Computed values

## HfZrO4 (HZO) in No. 7, Hf-site Ta next to the Zr vacancy, ordered alloy
HSE06 results
remark: Ta_Hf–v_Zr(+1) can rearrange into a lower defect; the host may rearrange around Ta_Hf–v_Zr(+1); Ta_Hf–v_Zr can rearrange into a lower defect; shallow levels aren't counted
maximum stable defect charge q: 1 e